## WTiO4 (space group Cmmm)
optB88-vdW results
unit-cell volume: 131.5 Å³
number of formula units Z: 2
volume per atom: 10.95 Å³

## RbScF3 (space group R-3m)
DFT (r2SCAN) results
volume of the unit cell (hexagonal axes, 15 atoms): 241.8 Å³